First-principles data

crystal; symmetry; system; method; remark; result
orthorhombic In2Ga3As3S3; Pmm2, No. 25; -; r²SCAN with spin–orbit coupling; -; "undoped Seebeck coefficient (a, 900 K) -359 μV/K; undoped Seebeck coefficient (b, 900 K) -749 μV/K; undoped Seebeck coefficient (c, 900 K) -676 μV/K"
GaSiAsS; P3m1; -; r²SCAN+rVV10; -; "field gradient Vzz (Ga) -8.48 ×10²¹ V/m²; field gradient's asymmetry (Ga) 0.00; quadrupole coupling size (Ga) 35.1 MHz; highest NQR line (Ga) 17.5 MHz; field gradient Vzz (Si) -1.87 ×10²¹ V/m²; field gradient's asymmetry (Si) 0.00"
monoclinic LaMoO4Br; Pc, No. 7; -; DFT-r2SCAN; without LO-TO splitting; highest zone-center phonon 949 cm⁻¹
CuMg2V2O8; P21/c; -; r²SCAN+U; the magnetic order is undecided; "largest atomic moment 0.67 μB; magnetisation 0.08 T; lead of parallel spins over the best other order 0.0 meV per magnetic atom"
orthorhombic Sr2AuN; Cmcm, No. 63; -; DFT-r2SCAN; -; "interband ε2 (0.5 eV) 7.2; interband ε2 (0.75 eV) 3.8; interband ε2 (1 eV) 3.9; interband ε2 (1.25 eV) 7.3; interband ε2 (1.5 eV) 13; interband ε2 (2 eV) 15"
orthorhombic ZrTaB4; Immm, No. 71; -; DFT-HSE06; doubtful: it includes the strain energy of another functional's geometry; formation energy -0.93 eV per atom
triclinic Ca32Ti7TaN32; P1, No. 1; -; r²SCANh; -; density 3.29 g/cm³
rhombohedral PdCrTe3; R-3, No. 148; -; DFT-r2SCAN; -; formation energy -0.31 eV per atom
Ca2BN; C2/m; -; r²SCAN+rVV10; -; "interband ε2 (3 eV) 3.2; interband ε2 (5 eV) 3.0"
tetragonal Sc2Mn3RhSi4; P-4m2, No. 115; -; r²SCAN with spin–orbit coupling; -; "orbital moments (spins along c, Rh) -0.008 μB; orbital moments (spins along a, Rh) 0.011 μB"
tetragonal Sr2Ir4ZnSb3; P-4m2, No. 115; -; DFT-r2SCAN; -; "elastic constant (C11) 153 GPa; elastic constant (C12) 99.4 GPa; elastic constant (C13) 111 GPa; elastic constant (C33) 181 GPa; elastic constant (C44) 47.2 GPa; elastic constant (C66) 41.9 GPa"
amorphous Ti84Te16 oxide; -; -; r²SCAN+rVV10; a learned potential made the glass; "density 4.190 g/cm³; Young's modulus 101.279 GPa; mean coordination of the cations 5.345; mean bond length 1.938 Å; formation energy -2.933 eV/atom"
tetragonal Sr2Zn4GaSi3; P-4m2, No. 115; -; DFT-r2SCAN; -; "field gradient Vzz (Sr) 2.53 ×10²¹ V/m²; field gradient's asymmetry (Sr) 0.38; quadrupole coupling size (Sr) 18.7 MHz; highest NQR line (Sr) 3.08 MHz; field gradient Vzz (Ga) -10.2 ×10²¹ V/m²; field gradient's asymmetry (Ga) 0.00"
rhombohedral Sr2Au6GaSi; R-3m, No. 166; -; DFT-r2SCAN; -; volume 22.8 Å³ per atom
tetragonal Zr3Mn2Cu; P4/mmm, No. 123; -; DFT-r2SCAN; -; "resistivity times mean free path along worst axis 21.5 ×10⁻¹⁶ Ω m²; spin polarisation of current 15 %"
PbRuF5; C2/c; -; DFT-r2SCAN; -; magnetic moment 0.00 μB per atom
MgSeO4; Cmcm; -; DFT-r2SCAN; -; "electron Frohlich coupling 2.17; electron polaron binding 147 meV; electron polaron mass 0.80 m_e; hole Frohlich coupling 4.78; hole polaron binding 342 meV; mean longitudinal polar phonon 66 meV"
DyNi2Ge2; I4/mmm; (103) surface, ending in Ni over Ge; DFT-r2SCAN; -; surface energy 1.22 J/m²
triclinic C7H12NO5P; P-1, No. 2; -; r²SCAN+rVV10 shifted to the HSE06 gap; -; "refractive index at long wavelengths 1.68; electronic permittivity 2.81; refractive index at 589 nm 1.71; birefringence at long wavelengths 0.243; birefringence at 589 nm 0.272; Abbe number 31"
RbEu3F10; Fm-3m; -; DFT-r2SCAN; -; "energy above hull 0.0 meV/atom; cohesive energy 5.02 eV/atom; density 5.84 g/cm³"
tetragonal Ca2ScPt4Si3; P-4m2, No. 115; -; DFT-r2SCAN; -; "states at Fermi level with spin-orbit coupling 0.46 per eV per atom; cohesive energy with spin-orbit coupling 5.33 eV/atom"
Li2MgS2; P-3m1; temperature: 300, grain: 20; DFT-r2SCAN; -; lattice thermal conductivity along c at 300 K by the Boltzmann equation in r2SCAN 6.40 W/(m K)
cubic Mg8Ir4B; Fd-3m, No. 227; -; DFT-r2SCAN; -; "shear modulus 37.7 GPa; Young's modulus 100 GPa; Poisson ratio 0.33; density 7.20 g/cm³; hydrostatic bulk modulus 95.7 GPa; universal anisotropy index 0.02"
monoclinic Mo16AgAu; C2/m, No. 12; -1.6% uniaxial deformation along [100]; DFT-r2SCAN; -; "lattice constant a 9.862 Å; lattice constant b 9.613 Å; lattice constant c 6.339 Å; density 10.71 g/cm³; mean distance to the nearest neighbour 2.674 Å; shortest distance from Ag to its first shell of neighbours 2.805 Å"